Ga₄S₆SeTeTl₄ (Cm, monoclinic) by r²SCAN -> mean bond length at the Te site for 6-fold coordination 3.153 Å, mean bond length at the Se site for 6-fold coordination 3.127 Å